Compound & Space group & Theory & Volume [Å³/atom] \\
\hline
BaBiI & P4/nmm & r2SCAN+rVV10 & 39 \\